{"compound": "Ba2ErPO6", "space_group": "Fm-3m", "system": "+1.6% uniaxial strain along [110]", "method": "PET-OMat-S (machine-learned potential)", "average volume per atom [Å^3/atom]": 13.2}
{"compound": "Ta7Fe3B8", "space_group": "P6/mmm", "method": "DFT-r2SCAN", "ΔH_f [eV per atom]": -0.74}
{"compound": "Ho1 Pr1 S3", "space_group": "Cmcm", "method": "DFT-r2SCAN", "energy separation between the two highest valence bands [eV]": 0.26}
{"compound": "Ba2SmInSe5", "space_group": "Cmc21", "method": "r2SCAN+rVV10", "effective mass of electrons along the crystallographic a axis [m₀]": 0.17, "electron m* (∥ c) [m₀]": 0.28, "m_e* along b [m₀]": 0.51}
{"compound": "rhombohedral LaOF", "space_group": "R-3m", "method": "DFT-r2SCAN", "⟨q_Bader⟩(La) [e]": 2.21, "⟨q_Bader⟩(O) [e]": -1.37, "⟨q_Bader⟩(F) [e]": -0.84}
{"compound": "CuAu-I-type Ga2SbAs", "system": "V_Sb, growth conditions giving the lowest defect formation energy", "method": "r2SCAN+rVV10 with HSE06 band edges", "remark": "further charges may be stable", "charge-state +3 formation energy (E_F at the VB maximum) [eV]": 2.98, "charge-state +2 formation energy (E_F at the VB maximum) [eV]": 2.71, "charge-state +1 formation energy (E_F at the VB maximum) [eV]": 2.08, "charge-state -1 formation energy (E_F at the VB maximum) [eV]": 2.13, "charge-state -2 formation energy (E_F at the VB maximum) [eV]": 3.46, "charge-state -3 formation energy (E_F at the VB maximum) [eV]": 4.32}
{"compound": "In2 Ni8 P1", "space_group": "P4/mmm", "method": "DFT-r2SCAN", "worst-axis ρ_0λ [×10⁻¹⁶ Ω m²]": 26.0, "transport spin polarization [%]": 19}
{"compound": "Ba8 Fe3 N8", "space_group": "C2/m", "method": "DFT-HSE06", "theoretical bandgap [eV]": 0.00}
{"compound": "BiCmS3", "space_group": "Pnma", "method": "DFT-r2SCAN", "distance to the convex hull [meV/atom]": 8, "energy of cohesion [eV per atom]": 4.32, "crystal density [g/cm³]": 7.54, "total magnetic moment [μB per formula unit]": 0.00, "spin-orbit-corrected formation energy per atom [eV per atom]": -1.263}
{"compound": "Mn1 Nb2 Zr1", "space_group": "Immm", "method": "DFT-PBEsol", "frequency of the lowest Γ-point optical mode (negative values denote imaginary frequencies) [cm⁻¹]": 130.0}
{"compound": "Sc3CrO6", "space_group": "R-3", "method": "DFT (LDA)", "theoretical E_g (direct) [eV]": 1.72}
{"compound": "ScTiNiCu", "space_group": "F-43m", "method": "DFT-r2SCAN", "Drude plasma energy ħΩ_p [eV]": 3.68, "RMS Fermi velocity [×10⁵ m/s]": 2.91, "resistivity–mean free path product (ρλ) [×10⁻¹⁶ Ω m²]": 11.3}
{"compound": "Pt1 Rh2 Sc1", "space_group": "P4/mmm", "method": "DFT-r2SCAN", "⟨q_Bader⟩(Sc) [e]": 1.64, "⟨q_Bader⟩(Rh) [e]": -0.40, "⟨q_Bader⟩(Pt) [e]": -0.84}
{"compound": "Lu2ZrO5", "space_group": "C2/c", "method": "DFT-r2SCAN", "net magnetization [μ_B/atom]": 0.00}
{"compound": "Rh6 Si4 U1", "space_group": "P-6m2", "method": "DFT-r2SCAN", "unscreened Drude ħω_p [eV]": 3.02, "smallest principal value of unscreened ħω_p [eV]": 2.79, "lowest-energy plasmon [eV]": 18.83, "solar absorptivity of the opaque material [%]": 46, "T_lum (film thickness 10 nm) [%]": 21, "hyperbolic bandwidth [eV]": 0.00}
{"compound": "α-copper(II) orthovanadate", "system": "300 K", "method": "DFT-r2SCAN", "upper cut-off frequency enclosing 50% of the integrated spectral thermal conductivity κ(ω) [cm⁻¹]": 72, "upper cut-off frequency enclosing 90% of the integrated spectral thermal conductivity κ(ω) [cm⁻¹]": 230}
{"compound": "cubic HfO2", "space_group": "Fm-3m", "system": "(331) surface, ending in O over Hf, from the bulk band edges", "experiment": "HfO2 (phase not stated): surface electron affinity 2.7 eV", "method": "DFT-r2SCAN", "conduction band minimum below the vacuum level [eV]": 1.82}
{"compound": "CeScSe3", "space_group": "Cmcm", "method": "DFT-r2SCAN", "ΔH_f [eV per atom]": -2.12}
{"compound": "H1 I1 O8 S2", "space_group": "P21/c", "method": "r2SCAN+rVV10", "principal EFG component V_zz at the H site [×10²¹ V/m²]": 2.60, "EFG asymmetry parameter η at the H site": 0.15, "absolute value of eQV_zz/h at the hydrogen nucleus [MHz]": 0.180, "highest H NQR frequency [MHz]": 0.141, "principal EFG component V_zz at the I site [×10²¹ V/m²]": -214, "EFG asymmetry parameter η at the I site": 0.11}
{"compound": "Bi2 Ca2 Se1 Sr2", "space_group": "I4/mmm", "system": "hole-type charge carriers", "method": "r2SCAN + spin-orbit coupling", "remark": "The undoped crystal's own electrons and holes change the coefficient by 10 μV/K or more up to 10¹⁸ per cm³ at 900 K, and the second set's often at heavier doping and lower temperature too. Those values hang on the gap, and on giving electrons and holes the same relaxation time. r2SCAN usually makes a gap too narrow. HSE06 gives these bands a gap of 0.48 eV", "Seebeck coefficient α for a doping density of 1e+18/cm³ at 300 K [uV/K]": 327, "Seebeck coefficient α for a doping density of 1e+19/cm³ at 300 K [uV/K]": 158, "Seebeck coefficient α for a doping density of 1e+20/cm³ at 300 K [uV/K]": 70}
{"compound": "Ni1 O9 Pu2 Rb3", "space_group": "P-3m1", "method": "r2SCAN+U", "d_NN(Pu–O) [Å]": 1.98, "d_NN(Ni–O) [Å]": 2.15, "d_NN(Rb–O) [Å]": 2.92}
{"compound": "As1 Bi1 Cs2 Ga2 O1", "space_group": "Cm", "method": "DFT-PBEsol", "theoretical bandgap [eV]": 0.37}
{"compound": "Al3 Ir2 Mg1", "space_group": "Cmmm", "system": "iridium-193 Mössbauer spectra", "method": "DFT-r2SCAN", "δ_IS (Ir, rel. to Ir metal) [mm/s]": 0.31}
{"compound": "B2 Mn2 Rh1", "space_group": "Cmmm", "method": "r2SCAN-L", "electronic density of states near the Fermi level (within about 0.2 eV) [states/eV per atom]": 0.467, "spin polarization near the Fermi level [%]": -5.88, "largest atomic spin magnetic moment [Bohr magnetons]": 2.869}